Computed values

According to DFT-r2SCAN, BiMoO₄Br (C2/m, no. 12) has an electron mass (at 7° from c) of 1.1 m_e, an electron mass (along b) of 1.3 m_e and an electron mass (at 7° from the normal to the bc plane) of 5.4 m_e. At the r²SCAN+rVV10 level, K₂BaCaCl₆ (P2₁/c, no. 14) shows an electron mass (along b) of 0.43 m_e, an electron mass (at 3° from the normal to the bc plane) of 0.45 m_e and an electron mass (at 3° from c) of 0.46 m_e. At the r²SCAN+rVV10 level, Rb₅AuCl₄ (I4/mmm, no. 139) shows an electron mass (in the ab plane) of 0.32 m_e. According to r²SCAN+rVV10, C₅H₈ClN₃ (C2/m, no. 12) has an electron mass (at 3° from c) of 1.9 m_e, an electron mass (along b) of 6.0 m_e and an electron mass (at 3° from the normal to the bc plane) of 9.4 m_e. At the DFT-r2SCAN level, HgZn₂NpO₆ (P-1, no. 2) shows an electron mass (at 2° from [101]) of 1.7 m_e, an electron mass (at 6° from [10−1]) of 9.5 m_e and an electron mass (at 5° from the normal to the ac plane) of 32 m_e. At the DFT-r2SCAN level, ZnSnGe₂O₆ (C2/c, no. 15) shows an electron mass (at 3° from c) of 0.54 m_e, an electron mass (along b) of 1.7 m_e and an electron mass (at 3° from the normal to the bc plane) of 2.9 m_e. At the DFT-r2SCAN level, NaPbPdO₄ (C2/c, no. 15) shows an electron mass (at 5° from the normal to the ab plane) of 0.73 m_e, an electron mass (along b) of 0.81 m_e and an electron mass (at 5° from a) of 1.1 m_e. According to r²SCAN+rVV10, TlAg₂SrCl₈ (P2/m, no. 10) has an electron mass (along b) of 1.3 m_e and an electron mass (along a) of 45 m_e. According to r²SCAN+rVV10, C14H15NO3 (P21) has an electron mass (along b) of 7.9 m_e, an electron mass (at 5° from the normal to the ab plane) of 9.7 m_e and an electron mass (at 5° from a) of 20 m_e. At the DFT-r2SCAN level, NaMgPO4 (Pnma) shows an electron mass (along b) of 0.48 m_e, an electron mass (along a) of 0.49 m_e and an electron mass (along c) of 0.50 m_e. At the r²SCAN+rVV10 level, H₂Se (Pbcm, no. 57) shows an electron mass (along b) of 0.29 m_e, an electron mass (along a) of 0.43 m_e and an electron mass (along c) of 0.63 m_e. According to r²SCAN+rVV10, Cs3GaP2 (P21/c) has an electron mass (along b) of 0.34 m_e, an electron mass (at 2° from the normal to the ab plane) of 0.37 m_e and an electron mass (at 2° from a) of 0.57 m_e. At the r²SCAN+U level, NiPd(BO₃)₂ (R-3, no. 148) shows an electron mass (in the ab plane) of 6.5 m_e and an electron mass (along c) of 8.2 m_e. According to DFT-r2SCAN, LaScS₃ (Pnma, no. 62) has an electron mass (along a) of 1.0 m_e, an electron mass (along b) of 1.1 m_e and an electron mass (along c) of 2.0 m_e. At the r²SCAN+U level, V₃(PO₄)₄ (P2₁/c, no. 14) shows an electron mass (along b) of 1.5 m_e, an electron mass (at 10° from the normal to the ab plane) of 12 m_e and an electron mass (at 10° from a) of 33 m_e. According to DFT-r2SCAN, CaLa₂Cu₂O₆ (I4/mmm, no. 139) has an electron mass (in the ab plane) of 0.87 m_e. According to r²SCAN+U, LiNiOF₂ (P2₁/c, no. 14) has an electron mass (along b) of 3.9 m_e, an electron mass (at 3° from a) of 4.2 m_e and an electron mass (at 3° from the normal to the ab plane) of 24 m_e. According to r²SCAN+rVV10, 2H-GaS has an electron mass (in the ab plane) of 0.48 m_e and an electron mass (along c) of 0.69 m_e. According to r²SCAN+rVV10, MgTlSb (Pnma, no. 62) has an electron mass (along c) of 0.12 m_e, an electron mass (along b) of 0.23 m_e and an electron mass (along a) of 0.31 m_e. At the DFT-r2SCAN level, TlPb₂AlF₈ (P-1, no. 2) shows an electron mass (at 23° from [111]) of 0.43 m_e, an electron mass (at 6° from [1−11]) of 0.85 m_e and an electron mass (at 22° from [1−1−1]) of 1.9 m_e. At the r²SCAN+rVV10 level, chalcostibite CuSbS2 (Pnma) shows an electron mass (along a) of 0.49 m_e, an electron mass (along b) of 0.55 m_e and an electron mass (along c) of 0.91 m_e. According to r²SCAN+rVV10, C₁₀H₁₀AgClN₄O₄S (P2₁2₁2, no. 18) has an electron mass (along a) of 2.3 m_e, an electron mass (along b) of 26 m_e and an electron mass (along c) of 32 m_e. At the DFT-r2SCAN level, gamma-UO₃ (I4₁/amd, no. 141) shows an electron mass (in the ab plane) of 7.1 m_e. At the DFT-r2SCAN level, InNbB₂O₆ (Pmn2₁, no. 31) shows an electron mass (along b) of 0.56 m_e, an electron mass (along a) of 0.93 m_e and an electron mass (along c) of 1.7 m_e.